Crystal, Space group, Theory, Optical birefringence, Index of refraction (n), lab value
orthorhombic calcium wolframate, "Cmcm, orthorhombic", "r2SCAN0, of the electrons alone, at long wavelengths", 0.052, 1.725, "CaWO4 (scheelite, I41/a): size of the birefringence 0.016 (at 589 nm, natural), refractive index 1.92 (at 589 nm, mean index)"
β-AlGaO3, -, "HSE06, of the electrons alone, at long wavelengths", 0.043, 1.800, -
rhombohedral GaPSZn, "R3m, rhombohedral", "HSEsol, of the electrons alone, at long wavelengths", 0.059, 2.642, -
hexagonal MoS3Se3SnTa2, "P63, hexagonal", "r2SCAN, of the electrons alone, at long wavelengths", 0.665, 3.626, -
hexagonal Nb3O6Y, "P6322, hexagonal", "r2SCAN, of the electrons alone, at long wavelengths", 1.128, 2.883, -
monoclinic Mg3N4SnSr, "Cm, monoclinic", "r2SCANh, of the electrons alone, at long wavelengths", 0.017, 2.306, -
monoclinic LaN2O4SrTaZr, "Pc, monoclinic", "HSE06, of the electrons alone, at long wavelengths", 0.110, 2.361, -
clinopyroxene CaMnO6Si2, -, "HSE06, on the structure from r2SCAN+U, of the electrons alone, at long wavelengths", 0.039, 1.720, "refractive index 1.729 (johannsenite, at 589 nm, greatest principal value)"
ε-silver vanadium oxide, "C2/m, monoclinic", "r2SCAN, of the electrons alone, at long wavelengths", 0.252, 2.544, -
orthorhombic GeS2, Fdd2, "r2SCAN, of the electrons alone, at long wavelengths", 0.197, 2.200, "refractive index 2.3 (orthorhombic, single crystal, greatest principal value, yellow light)"